Computed values

Compound; Symmetry; Functional; Result
InCl2; Pnna; PBEsol; unit cell volume (Z = 8) 734.2 Å³
HgCdZn2TeSe3; Pm; HSE06; "unit cell volume 440.9 Å³; number of formula units Z 2"